- PbSn2ZnSe2S2 (Cm): PBEsol0+SOC calculated E$_{gap}$ 1.65 eV
- Ge1 Te2 (P2$_{1}$/c, No. 14): HSE06 calculated E$_{gap}$ 1.33 eV [observed: Ge1 Te2 (phase not stated): optical gap 0.82 eV (film, annealed at 100 °C, partly crystallised, Tauc plot)]
- Ge1 S1 Te1 (P2$_{1}$/c, No. 14): r²SCAN+rVV10 calculated E$_{gap}$ 1.40 eV
- Cr2 Ni5 Rh1 (I4/mmm, No. 139): GGA-PBEsol calculated E$_{gap}$ 0.00 eV
- Cs2 S4 Sr1 Zn2 (C2/m, No. 12): HSE06 calculated E$_{gap}$ 3.49 eV
- As2 Ir1 Ru1 Sr1 (I$\bar{4}$m2, No. 119): HSE06 calculated E$_{gap}$ 0.00 eV
- H1 O4 V2 (Pm, No. 6): HSE06 calculated E$_{gap}$ 1.82 eV
- Cu2 F6 Rb3 (I4/mmm, No. 139): HSE06 calculated E$_{gap}$ 0.00 eV
- Cl8 Pd2 Rb1 (C2/m, No. 12): r²SCAN+rVV10 calculated E$_{gap}$ 0.00 eV
- In4AlBP2Bi4 (C222), 1 + 1 superlattice: r²SCAN+D4 calculated E$_{gap}$ 0.00 eV
- NdPt (Pnma): r²SCAN (remark: 4f levels left out) calculated E$_{gap}$ 0.00 eV
- Mg3 S2 Se3 Te1 Zn3 (Cm, No. 8): HSE06 calculated E$_{gap}$ 2.23 eV
- Cd1 Hg1 Se2 (P$\bar{4}$m2, No. 115), 2 + 2 superlattice: r²SCANh calculated E$_{gap}$ 0.63 eV
- NiSnF4 (C2): HSE06 calculated E$_{gap}$ 4.06 eV
- Al2 As1 P1(1 1 0) surface (I$\bar{4}$2d, No. 122), 5.9 Å film: HSE06 calculated E$_{gap}$ 0.99 eV
- CaAl2SiO6 (C2): HSE06 calculated E$_{gap}$ 6.53 eV